Calculated properties

Q: What does r²SCAN shifted to the HSE06 gap give for Na4 O5 Te1 in P-1?
A: The long-wavelength refractive index is 1.70, the electronic part of the relative permittivity (εel) is 2.88, the n at 589 nm is 1.73, the long-wavelength birefringence is 0.036, the double refraction for 589 nm light is 0.041 and the Abbe coefficient is 36.

Q: What does r²SCAN give for Al1 O6 Rh1 Sr2 in Fm-3m?
A: The optical dielectric constant (real part, 633 nm) is 2.3 and the imaginary part of the dielectric constant at a wavelength of 633 nm is 2.9.

Task: estimate the r²SCAN result for Au2Zn2Ga in Pmmn.
Answer: enthalpy of formation -0.18 eV per atom

Task: estimate the N12 result for Hg1 Mn1 S1 Se1 in Cm (at the lattice parameters of HgZnSSe).
Answer: mean density of states in a window of roughly ±0.2 eV centred on EF 0.119 states/eV per atom, spin polarization around the Fermi energy -36.89 % and maximum atom-resolved spin moment 4.229 μB

Task: estimate the r²SCAN+U+rVV10 result for YCrCl6 in C2.
Answer: Curie–Weiss θ 1.3 K

Task: estimate the r²SCAN+rVV10 with HSE06 band edges result for a substitutional Li impurity at the Cd site in Cd1 Cu2 Ge1 Se3 Te1 in Cm (at the allowed chemical potentials that minimize its formation energy).
Answer: formation energy ΔEf with the Fermi level at the center of the bandgap 0.21 eV

Task: estimate the r²SCAN result for C1 Ga1 Mo1 V1 in P6_3mc.
Answer: interband part of Im ε(ω) at a photon energy of 3 eV 20 and interband part of Im ε(ω) at a photon energy of 5 eV 12

Task: estimate the r²SCAN+U result for Fe2 Nb1 O9 Sr3 in P-3m1.
Answer: modulus of rigidity (G) 88.0 GPa, Young's modulus (Y) 225 GPa, Poisson's ratio 0.28, density 5.55 g cm⁻³, B 169 GPa and A^U 0.19

Q: What does r²SCAN give for Al1 V2 W1 in P4_2/mmc?
A: The R(589 nm) is 56.85 %, the n at 589 nm is 3.881, the optical constant k at λ = 589 nm is 3.486, the n at 193 nm is 1.214 and the optical constant k at λ = 193 nm is 2.252.

Task: estimate the r²SCAN result for Al as a dilute alloying solute in Dy1 Ga3 Ni2 in P6/mmm (remark: it replaces Ga).
Answer: enthalpy of solution at saturation 0.31 eV and solute misfit volume 0.2 Å³ per solute atom

Task: estimate the r²SCAN result for Al1 V5 W4 in P4/mmm.
Answer: product of resistivity and electron mean free path along the least favourable axis 62.4 ×10⁻¹⁶ Ω m²

Task: estimate the r²SCAN+rVV10 result for C16H18CuO10 in P-1.
Answer: bulk modulus 19 GPa